First-principles data

Li5B6C6 in P-31m, spin-orbit: if heavy
functional: linear response in r2SCAN
λ$_{e}$-ph: 0.78

Y$_{8}$P$_{3}$S$_{4}$ in R$\bar{3}$m, spin-orbit: if heavy
functional: linear response in r2SCAN
λ$_{e}$-ph: 0.25

La2Cu15Al2 in R-3m
functional: linear response in PBEsol
λ$_{e}$-ph: 0.49

Y2NiIn2Sn4 in Cmmm
functional: linear response in r2SCAN
λ$_{e}$-ph: 0.40